Simulation summary

SrLaPt2P2 (P-3m1) / PBEsol / density of states N(E) averaged over approximately EF ± 0.2 eV 0.225 states/eV per atom / G_VRH 44.73 GPa / VRH Young's modulus 117.6 GPa / c11 205.0 GPa / c12 116.4 GPa / c13 55.68 GPa
PdCu4Sb (F-43m) / LDA / density of states N(E) averaged over approximately EF ± 0.2 eV 0.401 states/eV per atom
cubic TiPdZnAl intermetallic (No. 216), (110)-oriented surface, 8.7 Å film / MS-PBEl / density of states N(E) averaged over approximately EF ± 0.2 eV 0.449 states/eV per atom
ZrRhAu (I4mm), (100) surface, 8.5 Å film / r2SCAN / density of states N(E) averaged over approximately EF ± 0.2 eV 0.597 states/eV per atom
tetragonal FeTi₂Ga₂ intermetallic (No. 127), +3% biaxial strain in the (001) plane / r2SCAN / density of states N(E) averaged over approximately EF ± 0.2 eV 0.669 states/eV per atom / spin polarization near the Fermi level 8.62 % / maximum local spin moment 2.828 μ_B
rhombohedral Ca₂Rh₃In intermetallic (No. 166) / r2SCAN / density of states N(E) averaged over approximately EF ± 0.2 eV 0.585 states/eV per atom
cubic MgZrPd₂ intermetallic (No. 225), (110)-oriented surface, 4.6 Å film / mBEEF / density of states N(E) averaged over approximately EF ± 0.2 eV 0.820 states/eV per atom
tetragonal AgAl₆Sn intermetallic (No. 123) / GAM (remark: doubtful) / density of states N(E) averaged over approximately EF ± 0.2 eV 0.411 states/eV per atom
La6FeBi2 (P-62m), on the lattice of Y6FeBi2 / optB86b-vdW+U+SOC / density of states N(E) averaged over approximately EF ± 0.2 eV 1.374 states/eV per atom
trigonal Ni₂AuSn₂ intermetallic (No. 156), at 12 GPa / BLYP / density of states N(E) averaged over approximately EF ± 0.2 eV 0.420 states/eV per atom
orthorhombic strontium molybdate(IV) (No. 74), +0.75% uniaxial strain along [001] / LDA (remark: doubtful) / density of states N(E) averaged over approximately EF ± 0.2 eV 0.387 states/eV per atom
orthorhombic magnesium aluminum silicide (Mg₂AlSi₂) (No. 71) / optB88-vdW / density of states N(E) averaged over approximately EF ± 0.2 eV 0.348 states/eV per atom
orthorhombic AgCuAu₂Sn₂ intermetallic (No. 71) / LDA / density of states N(E) averaged over approximately EF ± 0.2 eV 0.339 states/eV per atom
SnPtS3Te (P3m1), -0.8% uniaxial strain along [11-20] / vdW-DF3-opt1 / density of states N(E) averaged over approximately EF ± 0.2 eV 0.270 states/eV per atom
tetragonal Ti₂HfRh₃ intermetallic (No. 123), on the lattice of Ti2NbRh3 / PBEsol / density of states N(E) averaged over approximately EF ± 0.2 eV 0.904 states/eV per atom / intraband plasma frequency ωp (isotropic average) 4.474 eV / in-plane Drude plasma frequency 4.773 eV / free-carrier plasma energy in the c direction 3.805 eV / ρ × λ (directional average) 9.828 10⁻¹⁶ Ω m² / ρ0λ within the basal plane 8.727 10⁻¹⁶ Ω m²
trigonal hafnium titanium vanadium nitride (HfTiVN₃) (No. 156), +1.6% biaxial strain in the (0001) plane / MS-PBEl / density of states N(E) averaged over approximately EF ± 0.2 eV 0.506 states/eV per atom / strain energy per atom 6.823 meV atom⁻¹ / avg. in-plane stress (+ = tension) 6.884 GPa
EuGe2-type barium disilicide, -2.25% biaxial strain in the (11-20) plane, other dimensions held / WC / density of states N(E) averaged over approximately EF ± 0.2 eV 0.355 states/eV per atom / mean Fermi velocity ⟨vF⟩ 5.697 10⁵ m/s
trigonal Pd₂In₃ intermetallic (No. 164), +1% uniaxial strain along [11-20] / TASK / density of states N(E) averaged over approximately EF ± 0.2 eV 0.264 states/eV per atom
orthorhombic YNiCu intermetallic (No. 51), +2% biaxial strain in the (100) plane, other dimensions held / PBEsol / density of states N(E) averaged over approximately EF ± 0.2 eV 0.650 states/eV per atom / strain energy per atom 7.620 meV atom⁻¹ / avg. in-plane stress (+ = tension) 3.692 GPa
trigonal barium nickel copper silicide (Ba₂NiCu₃Si₂) (No. 156) / r2SCAN / density of states N(E) averaged over approximately EF ± 0.2 eV 0.395 states/eV per atom / G_VRH 27.75 GPa / VRH Young's modulus 73.30 GPa / c11 152.1 GPa / c12 58.22 GPa / c13 25.14 GPa
HfCo2Si2 (I4/mmm) / r2SCAN / density of states N(E) averaged over approximately EF ± 0.2 eV 0.424 states/eV per atom / intraband plasma frequency ωp (isotropic average) 4.531 eV / in-plane Drude plasma frequency 3.789 eV / free-carrier plasma energy in the c direction 5.734 eV / ρ × λ (directional average) 12.69 10⁻¹⁶ Ω m² / ρ0λ within the basal plane 16.81 10⁻¹⁶ Ω m²
tetragonal Pd₄NiIn₅ intermetallic (No. 123), (110)-oriented surface, 9.1 Å film / v2-sregTM / density of states N(E) averaged over approximately EF ± 0.2 eV 0.408 states/eV per atom
monoclinic OsRuRh₈ intermetallic (No. 10), -3% biaxial strain in the (100) plane, other dimensions held / LDA (remark: doubtful: the average over energy may be far from the value at the Fermi level itself, and can even change the other way) / density of states N(E) averaged over approximately EF ± 0.2 eV 1.065 states/eV per atom
rhombohedral Pd₂Ir₃Ni₂ intermetallic (No. 160), on the lattice of Pd2Co3Ni2 / r2SCAN+rVV10 / density of states N(E) averaged over approximately EF ± 0.2 eV 1.078 states/eV per atom
tetragonal Sr₄CuAu intermetallic (No. 123) / LAK / density of states N(E) averaged over approximately EF ± 0.2 eV 1.056 states/eV per atom
orthorhombic hafnium molybdenum nitride (Hf₂MoN₃) (No. 71) / r2SCAN-L / density of states N(E) averaged over approximately EF ± 0.2 eV 0.362 states/eV per atom
rhombohedral Mo₂CrMn₃ intermetallic (No. 166), +1% biaxial strain in the (0001) plane, other dimensions held / BLYP / density of states N(E) averaged over approximately EF ± 0.2 eV 1.569 states/eV per atom / strain energy per atom 4.081 meV atom⁻¹ / avg. in-plane stress (+ = tension) 5.193 GPa
rhombohedral strontium selenide (Sr₄Se₃) (No. 166) / rev-vdW-DF2 / density of states N(E) averaged over approximately EF ± 0.2 eV 0.146 states/eV per atom / G_VRH 19.16 GPa / VRH Young's modulus 48.23 GPa / Poisson's ratio (Voigt–Reuss–Hill average) 0.259 / longitudinal wave velocity of the polycrystalline aggregate 3.834 km/s / speed of sound (shear waves, polycrystal) 2.188 km/s
rhombohedral Sc₂CrCo₃ intermetallic (No. 166) / PBEsol+SOC / density of states N(E) averaged over approximately EF ± 0.2 eV 0.829 states/eV per atom
Sr6AsN (C2/m), -3% uniaxial strain along [100], other dimensions held / r2SCAN+D3(BJ)-ATM / density of states N(E) averaged over approximately EF ± 0.2 eV 0.765 states/eV per atom / strain energy per atom 5.679 meV atom⁻¹ / tension-positive uniaxial stress -1.539 GPa
NbPt2 (Immm), +3% uniaxial strain along [010] / r2SCAN+SOC / density of states N(E) averaged over approximately EF ± 0.2 eV 0.526 states/eV per atom / mean Fermi velocity ⟨vF⟩ 6.276 10⁵ m/s / strain energy per atom 9.635 meV atom⁻¹ / tension-positive uniaxial stress 6.514 GPa
orthorhombic SrZnGa intermetallic (No. 44), (100)-oriented surface, 9.2 Å film / r2SCAN / density of states N(E) averaged over approximately EF ± 0.2 eV 0.474 states/eV per atom